Computed values

EuBi2O4I in P4/mmm, #123 by r2SCAN => S_vib(50 K) 32.8 J/(mol K), S_vib(100 K) 85.6 J/(mol K), S_vib(200 K) 172.8 J/(mol K), S_vib(298 K) 238.4 J/(mol K), S_vib(600 K) 367.2 J/(mol K), S_vib(1000 K) 467.2 J/(mol K)
Ca3ZnIn12 in P4/mmm, #123 by r2SCAN => cohesive energy Ec 2.56 eV atom⁻¹, density of states at the Fermi level 0.38 per eV per atom, Sommerfeld constant without mass enhancement 14.6 mJ/(mol K²), mass density 6.44 g/cm³
In2Al2PSb3 in P-4m2, #115 by PET-OMAD-S (machine-learned potential) => lowest optical phonon frequency at Γ (imaginary shown as negative) 46.81 cm^-1, orientation-averaged linear thermal expansion coefficient αL(300 K) 4.362 ppm/°C, Grüneisen constant γ at 300 K 0.498, heat capacity Cp at 300 K 185.52 J/(mol K), S at 298.15 K 286.16 J/(mol K)
amorphous Co68B22C10 by r2SCAN (remark: a learned potential made the glass) => vibrational contribution to the entropy at 300 K 2.69 k_B per atom, zero-point energy 56.6 meV atom⁻¹
AlB3C3 in P6322 by r2SCAN, harmonic, at constant volume => harmonic heat capacity CV at 298 K (r2SCAN) 83.3 J/(mol K)
Pt7Ni2 in P-31m by PBEsol+DMFT => Sommerfeld coefficient γ 62.226 mJ/(mol K²)
Ca2TaIr4Ge3 in P-4m2, #115 by r2SCAN => hull distance 41 meV atom⁻¹, cohesive energy Ec 5.93 eV atom⁻¹, density of states at the Fermi level 0.58 per eV per atom, Sommerfeld constant without mass enhancement 13.7 mJ/(mol K²), mass density 11.27 g/cm³, SOC-corrected formation energy -0.692 eV atom⁻¹
NdAuPb in P63/mmc by r2SCAN (remark: 4f levels left out) => hull distance 150 meV atom⁻¹, density of states at the Fermi level 0.34 per eV per atom, Sommerfeld constant without mass enhancement 2.43 mJ/(mol K²), mass density 11.52 g/cm³, SOC-corrected formation energy -0.696 eV atom⁻¹
FeRh4Zn2In in P4/mmm by r2SCAN => hull distance 25 meV atom⁻¹, cohesive energy Ec 4.40 eV atom⁻¹, density of states at the Fermi level 0.35 per eV per atom, Sommerfeld constant without mass enhancement 6.56 mJ/(mol K²), mass density 10.5 g/cm³
Mg2Hf4CN in P-3m1, #164 by r2SCAN => hull distance 75 meV atom⁻¹, cohesive energy Ec 5.89 eV atom⁻¹, density of states at the Fermi level 0.45 per eV per atom, Sommerfeld constant without mass enhancement 8.48 mJ/(mol K²), mass density 9.23 g/cm³, SOC-corrected formation energy -0.737 eV atom⁻¹
TiTa2Ru5B2 in P4/mbm, #127 by r2SCAN => hull distance 0.0 meV atom⁻¹, cohesive energy Ec 7.11 eV atom⁻¹, density of states at the Fermi level 0.22 per eV per atom, Sommerfeld constant without mass enhancement 5.1 mJ/(mol K²), mass density 12.05 g/cm³, SOC-corrected formation energy -0.661 eV atom⁻¹
Hf3VP4 in P3m1 by PBEsol+DMFT => Sommerfeld coefficient γ 15.648 mJ/(mol K²)